Simulation summary

1. CaNb2Ru3 (P4/mmm): r2SCAN conventional cell volume (Z = 1) 103.4 Å³, volume per atom 17.24 Å³
2. Na2HgGeO4 (I-4): r2SCAN conventional cell volume 237.1 Å³, number of atoms in the cell 16
3. HfTiMnPd (P4mm): HSE06 conventional cell volume (Z = 1) 62.19 Å³
4. Ag (Im-3m): PBEsol conventional cell volume 34.21 Å³, number of atoms in the cell 2
5. HfZrC2 (R-3m): PBE conventional cell volume (hexagonal axes) 153.7 Å³, number of formula units Z 3, volume per atom 12.81 Å³
6. WAs (P6_3/mmc): mBEEF conventional cell volume (8 atoms) 121.5 Å³
7. ScGa2AlO6 (Pna21): r2SCAN conventional cell volume 419.2 Å³, number of atoms in the cell 40
8. Ca2GdGaAs3 (Pnma): PBE+U conventional cell volume (Z = 4) 703.6 Å³
9. MgCu2SiS2Te2 (Fmm2): HSE06 conventional cell volume (32 atoms) 735.6 Å³
10. MoReS4 (Cm): PBE+D3(BJ) conventional cell volume 204.6 Å³, number of atoms in the cell 12
11. Mn2Ni12InGa (I4/mmm): SevenNet-0 (machine-learned potential) conventional cell volume 371.1 Å³, number of formula units Z 2
12. V3GaC (Cmcm): r2SCAN conventional cell volume 239.8 Å³, number of formula units Z 4, volume per atom 11.99 Å³
13. Sr2CrN3 (P-1): PBEsol conventional cell volume (12 atoms) 182.9 Å³
14. KCuP3O9 (P1): r2SCAN+U conventional cell volume 206.6 Å³, number of formula units Z 1
15. Ru2CoNi (P4/mmm): PET-OMat-S (machine-learned potential) conventional cell volume 49.65 Å³, number of formula units Z 1, volume per atom 12.41 Å³
16. CeYNi2P2 (P-3m1): r2SCAN conventional cell volume 103.7 Å³, number of formula units Z 1